Compound & Symmetry & Method & Result \\
\hline
Na3Ga & P4/mmm, No. 123 & DFT-LDA & unit cell volume 106.2 Å³; number of atoms in the cell 4; volume per atom 26.56 Å³ \\
ordered Mg0.5Zn0.5Se & R3m, No. 160 & DFT (PBE) & unit cell volume (hexagonal axes) 303.2 Å³; number of atoms in the cell 12 \\
NaLi2MoF6 & R-3 & r2SCAN meta-GGA & unit cell volume (hexagonal axes) 358.1 Å³; number of atoms in the cell 30 \\
HfRu2In & Immm & MACE-MPA-0 (machine-learned potential) & unit cell volume 135.0 Å³; number of formula units Z 2 \\
Hf2MoSe4Te2 & P-6m2 & rev-vdW-DF2 & unit cell volume (9 atoms) 229.3 Å³; volume per atom 25.48 Å³ \\
Ti2TaNbGe4As4 & I4mm & r2SCAN+SOC & unit cell volume 402.1 Å³; number of atoms in the cell 24 \\
zinc oxide & P42/mnm, No. 136 & r2SCAN meta-GGA & unit cell volume 98.72 Å³; number of atoms in the cell 8; volume per atom 12.34 Å³ \\
TiYSc2O6 & R32, No. 155 & SevenNet-l3i5+D3(BJ) (machine-learned potential) & unit cell volume (hexagonal axes) 363.7 Å³; number of formula units Z 3 \\
LiFe2F6 & P42nm, No. 102 & r2SCAN+U & unit cell volume (18 atoms) 202.1 Å³ \\
Ge7Si5 & C2, No. 5 & DFT (PBEsol) & unit cell volume 516.3 Å³; number of formula units Z 2; volume per atom 21.51 Å³ \\
K4O(SO4) & C2, No. 5 & r2SCAN meta-GGA & unit cell volume (20 atoms) 389.6 Å³; volume per atom 19.48 Å³ \\
PNbC2 & P63mc, No. 186 & PBE+D3(BJ) & unit cell volume 91.47 Å³; number of formula units Z 2; volume per atom 11.43 Å³ \\
MgIr2Ge & P4/mmm, No. 123 & r2SCAN meta-GGA & unit cell volume (Z = 1) 56.48 Å³ \\
BiAsSe & C2/m & rev-vdW-DF2 & unit cell volume (Z = 4) 334.2 Å³; volume per atom 27.85 Å³ \\
nickel & - & DFT (PBE) & unit cell volume (4 atoms) 43.15 Å³ \\
RuRh2Co2 & I4/mmm, No. 139 & MACE-MPA-0 (machine-learned potential) & unit cell volume (Z = 2) 130.4 Å³ \\